DFT results

crystal  symmetry  system  theory  remark  result
tetragonal Ag2CuSbS4  I-42m  temperature: 300  Boltzmann equation in r2SCAN  without scattering by electrons  average lattice thermal conductivity at 300 K (r2SCAN) 0.96 W/(m·K); lowest directional κL at 300 K (r2SCAN, phonon BTE) 0.71 W/(m·K); lattice thermal conductivity anisotropy ratio κ_max/κ_min at 300 K (BTE, r2SCAN) 1.52
tetragonal BeSiB2P4  I-4  temperature: 300  Boltzmann equation in r2SCAN  -  average lattice thermal conductivity at 300 K (r2SCAN) 167.3 W/(m·K); lowest directional κL at 300 K (r2SCAN, phonon BTE) 159.30 W/(m·K); lattice thermal conductivity anisotropy ratio κ_max/κ_min at 300 K (BTE, r2SCAN) 1.08; mean relative phonon linewidth at 300 K (BTE, r2SCAN) 0.21 %; coherence fraction κC/(κP + κC) at 300 K from r2SCAN BTE calculations 0.06 %